{"compound": "Hf-Rh-Cu-Sn compound HfRhCuSn", "space_group": "F-43m", "system": "(100) facet, top layer a half-occupied layer of RhCu, then HfSn", "method": "DFT (r2SCAN)", "work function [eV]": 4.22}
{"compound": "Zr-Ti compound ZrTi3", "space_group": "P6_3/mmc", "system": "(10-10) facet", "method": "DFT (r2SCAN)", "work function [eV]": 3.77}
{"compound": "manganese platinum aluminum silicide Mn2Pt2AlSi", "space_group": "P2_1/m", "system": "(101) facet", "method": "DFT (r2SCAN)", "work function [eV]": 4.45}
{"compound": "BaPd2P2", "space_group": "P4/mmm", "system": "(100) surface, ending in BaPd over PdP2", "method": "DFT (r2SCAN)", "work function [eV]": 2.94}
{"compound": "tungsten boride W2B", "space_group": "I4/mcm", "system": "(103) facet", "method": "DFT (r2SCAN)", "work function [eV]": 4.67}
{"compound": "Sc-Pd-Sn compound ScPd2Sn2", "space_group": "Pmmn", "system": "(001) facet, top layer Pd, then 2 Sn", "method": "DFT (r2SCAN)", "work function [eV]": 4.44}
{"compound": "Mg-Zn-Ga compound Mg2Zn3Ga", "space_group": "P6_3/mmc", "system": "(11-22) facet", "method": "DFT (r2SCAN)", "work function [eV]": 4.03}
{"compound": "Lu-In compound Lu2In", "space_group": "P6_3/mmc", "system": "(11-20) facet", "method": "DFT (r2SCAN)", "work function [eV]": 3.49}
{"compound": "V3GeN(001) surface", "space_group": "Cmcm", "system": "top layer V, then N", "method": "DFT (r2SCAN)", "work function [eV]": 3.88}
{"compound": "CaSc5Pd6", "space_group": "Cmmm", "system": "(100) surface", "method": "DFT (r2SCAN)", "work function [eV]": 3.44}
{"compound": "Ta-Mo-Ir compound Ta4Mo3Ir", "space_group": "Pmmm", "system": "(112) facet", "method": "DFT (r2SCAN)", "work function [eV]": 4.63}
{"compound": "barium europium rhenium oxide Ba2EuReO6", "space_group": "Fm-3m", "system": "(100) facet, top layer a half-occupied layer of Ba, then O", "method": "DFT (r2SCAN)", "work function [eV]": 1.38}
{"compound": "Ag-Cu compound Ag5Cu2", "space_group": "R-3m", "system": "(11-20) facet, t_film = 4.2 Å", "method": "DFT (PBEsol)", "work function [eV]": 4.36}
{"compound": "tetragonal Fe3B(101) surface", "space_group": "I-4", "system": "top layer 2 Fe, then FeB", "method": "DFT (r2SCAN)", "work function [eV]": 4.33}
{"compound": "gallium aluminum oxide Ga2Al3O8", "space_group": "C2/m", "system": "(110) facet, t_film = 14.5 Å", "method": "r2SCAN+rVV10", "work function [eV]": 6.94}
{"compound": "Mg-Pd-Al compound Mg2PdAl", "space_group": "P6_3/mmc", "system": "(0001) facet, t_film = 12.9 Å", "method": "BLYP", "work function [eV]": 2.76}